Computed values

CaAg$_{3}$In$_{3}$ (Pmmn, no. 59) was studied in r2SCAN, where its hull distance equals 48 meV per atom, its cohesive energy (E$_{coh}$) equals 2.79 eV atom⁻¹, its total density of states (TDOS) at E$_{F}$ equals 0.29 per eV per atom, its Sommerfeld parameter γ from the bare DOS at E$_{F}$ equals 4.83 mJ/(mol K²) and its density equals 7.28 g/cm3.
Within r2SCAN, Pd5Al is found to have a relative formation volume ΔV$_{f}$/V$_{elements}$ of -3.07 %, a formation enthalpy of -274.38 kJ/mol and a reaction energy for formation from competing phases of -31.80 kJ/mol.
La$_{3}$Zn$_{2}$ (I4/mmm, no. 139) was studied in r2SCAN, where its hull distance equals 4 meV per atom, its cohesive energy (E$_{coh}$) equals 3.22 eV atom⁻¹, its total density of states (TDOS) at E$_{F}$ equals 0.88 per eV per atom, its Sommerfeld parameter γ from the bare DOS at E$_{F}$ equals 10.40 mJ/(mol K²) and its density equals 6.34 g/cm3.
Sc4PdPt3 (P4/mmm) was studied in r2SCAN, where its hull distance equals 7 meV per atom, its cohesive energy (E$_{coh}$) equals 5.88 eV atom⁻¹, its total density of states (TDOS) at E$_{F}$ equals 0.56 per eV per atom, its Sommerfeld parameter γ from the bare DOS at E$_{F}$ equals 10.56 mJ/(mol K²), its density equals 10.2 g/cm3 and its SOC-corrected formation energy equals -1.201 eV atom⁻¹.
Within PBEsol+DMFT, the (100) surface plane of tetragonal NdRu2P2 (No. 139) (t_film = 4.0 Å) (remark: not the ground state) is found to have a Sommerfeld coefficient γ of 10.950 mJ/(mol K²).
Cu3Si (P63/mmc) was studied in PET-MAD, by thermodynamic integration, where its m.p. (universal ML force field) equals 888 K, its heat of fusion by a universal potential equals 37.2 kJ/mol and its volume change on fusion calculated with a universal interatomic potential equals 4.5 %. In experiments on Cu3Si (hexagonal), the melting point is 1123 K.
Y2Pt3PdGa2 (P3m1) was studied in PBEsol+DMFT, where its Sommerfeld coefficient γ equals 9.280 mJ/(mol K²).
NbW (Cmmm) was studied in PET-OMAD-S (machine-learned potential), where its lowest q = 0 optical phonon frequency ν$_{opt}$ (minus sign if imaginary) equals 144.9 1/cm, its average linear thermal expansion coefficient at room temperature equals 5.972 ppm/K, its Grüneisen constant γ at room temperature equals 1.629, its heat capacity C$_{p}$ at room temperature equals 47.76 J/(mol K) and its S at 298.15 K equals 66.94 J/(mol K).
Within r2SCAN+rVV10, SiAsSe$_{3}$ (R-3, no. 148) is found to have a S$_{vib}$(50 K) of 30.5 J/(mol K), a S$_{vib}$(100 K) of 73.5 J/(mol K), a S$_{vib}$(200 K) of 137.5 J/(mol K), a S$_{vib}$(298 K) of 181.5 J/(mol K), a S$_{vib}$(600 K) of 264.5 J/(mol K) and a S$_{vib}$(1000 K) of 327.0 J/(mol K).
Within r2SCAN, AuHf4N2S (P-6m2) is found to have a hull distance of 106 meV per atom, a cohesive energy (E$_{coh}$) of 6.61 eV atom⁻¹, a total density of states (TDOS) at E$_{F}$ of 0.31 per eV per atom, a Sommerfeld parameter γ from the bare DOS at E$_{F}$ of 5.84 mJ/(mol K²), a density of 13.38 g/cm3 and a SOC-corrected formation energy of -1.439 eV atom⁻¹.
Within r2SCAN, Heusler Ni$_{2}$NbGa is found to have a hull distance of 40 meV per atom, a cohesive energy (E$_{coh}$) of 5.00 eV atom⁻¹, a total density of states (TDOS) at E$_{F}$ of 0.52 per eV per atom, a Sommerfeld parameter γ from the bare DOS at E$_{F}$ of 4.92 mJ/(mol K²) and a density of 8.90 g/cm3. As measured, Ni2NbGa (Fm-3m) has a Sommerfeld coefficient of 6.48 mJ/(mol K²) (Heusler).
Within r2SCAN, NbNi3 (Pmmn) is found to have a heat capacity at constant volume (50 K) of 16.4 J/(mol K), a heat capacity at constant volume (100 K) of 54.8 J/(mol K), a heat capacity at constant volume (200 K) of 84.4 J/(mol K), a heat capacity at constant volume (298 K) of 92.4 J/(mol K), a heat capacity at constant volume (600 K) of 98.0 J/(mol K) and a heat capacity at constant volume (1000 K) of 99.2 J/(mol K).
NbMoAl$_{6}$ (P4/mmm, no. 123) was studied in PBEsol+DMFT, where its Sommerfeld coefficient γ equals 12.264 mJ/(mol K²).
Within r2SCAN, FeNiIr2 (C2/m) is found to have a hull distance of 40 meV per atom, a cohesive energy (E$_{coh}$) of 5.97 eV atom⁻¹, a total density of states (TDOS) at E$_{F}$ of 0.93 per eV per atom, a Sommerfeld parameter γ from the bare DOS at E$_{F}$ of 8.72 mJ/(mol K²), a density of 15.94 g/cm3 and a SOC-corrected formation energy of -0.089 eV atom⁻¹.
Within PBEsol+DMFT, Cr2CoC (Pnma) is found to have a Sommerfeld coefficient γ of 12.076 mJ/(mol K²).
Within r2SCAN, Hf2B3 (Cmcm) is found to have a hull distance of 7 meV per atom, a cohesive energy (E$_{coh}$) of 7.21 eV atom⁻¹, a total density of states (TDOS) at E$_{F}$ of 0.23 per eV per atom, a Sommerfeld parameter γ from the bare DOS at E$_{F}$ of 2.75 mJ/(mol K²), a density of 11.67 g/cm3 and a SOC-corrected formation energy of -0.957 eV atom⁻¹.